| Formula | Space group | Theory | Remark | Result |
|---|---|---|---|---|
| Mg2Cu3As | R-3m | r²SCAN+D3(BJ)-ATM | - | unit cell volume (hexagonal axes, 18 atoms) 262.2 Å³ |
| Zr2CdIn3 | Cmmm, orthorhombic | r²SCAN | - | conventional cell volume (Z = 2) 262.0 Å³ |
| Hf2Zr2TiWN6 | C2, monoclinic | SevenNet-0 (machine-learned potential) | - | unit cell volume (Z = 2) 270.5 Å³ |
| ScHf2TaC4 | P4/mmm | r²SCAN | - | cell volume (8 atoms) 96.80 Å³ |
| Zn4TeSe2O | P-42m, tetragonal | MACE-MPA-0 (machine-learned potential) | - | cell volume V (Z = 1) 170.1 Å³; volume per atom 21.26 Å³ |
| BiF5 | I4/m, tetragonal | PBE+D3(BJ) | doubtful | unit-cell volume 193.1 Å³; number of atoms in the cell 12 |
| La2RhCu3 | Pmm2, orthorhombic | r²SCAN | - | unit cell volume (Z = 1) 125.3 Å³ |
| Ag6SnSb | P4/mmm, tetragonal | mBEEF | - | unit cell volume 151.4 Å³; number of formula units Z 1 |
| NaIrSSe | R3m, rhombohedral | r²SCAN | - | unit-cell volume (hexagonal axes, 12 atoms) 278.1 Å³ |
| LaFeIrSi2 | I-4m2, tetragonal | r²SCAN+rVV10 | - | volume of the conventional unit cell 168.7 Å³; number of formula units Z 2 |
| RuPdSi2 | Pmc21, orthorhombic | PBEsol | - | unit cell volume (Z = 2) 110.4 Å³ |
| SnSi3 | Cm | MACE-MPA-0 (machine-learned potential) | - | unit cell volume 191.7 Å³; number of atoms in the cell 8 |
| B2 CoBe | - | PBE | - | conventional cell volume (Z = 1) 17.42 Å³ |
| Th2Al2C3 | Pnnm, orthorhombic | r²SCAN+rVV10 | - | cell volume (Z = 2) 219.7 Å³ |
| Cu2SeBr2 | Pmmm, orthorhombic | rev-vdW-DF2 | - | unit cell volume 131.0 Å³; number of formula units Z 1 |
| Ca2Ta2O7 | C2/m | HSE06 | - | unit-cell volume (Z = 2) 354.2 Å³ |
| ZrTe2 | R-3m | vdW-DF3-opt2 | - | volume of the unit cell (hexagonal axes, Z = 3) 278.8 Å³ |
| SrMg2Au2Al2 | R-3m, rhombohedral | r²SCAN | - | unit cell volume (hexagonal axes) 471.8 Å³; number of atoms in the cell 21 |
| RbMgLiTe2 | I-4m2, tetragonal | r²SCAN | - | cell volume V 322.9 Å³; number of atoms in the cell 10 |
| WFeSi2 | P21, monoclinic | r²SCAN | - | cell volume V 104.4 Å³; number of atoms in the cell 8 |
| Rb2BaCd2SeS3 | Cm, monoclinic | r²SCAN | - | cell volume 579.7 Å³; number of formula units Z 2 |
| MgVGe | P4/nmm, tetragonal | LDA | - | unit cell volume (Z = 2) 95.23 Å³ |
| HeCoF3 | I4/mcm, tetragonal | HSE06 | - | unit cell volume 223.6 Å³; number of atoms in the cell 20 |
| SnSe2 | Pbca, orthorhombic | r²SCAN | doubtful | volume of the conventional unit cell (12 atoms) 355.9 Å³; volume per atom 29.66 Å³ |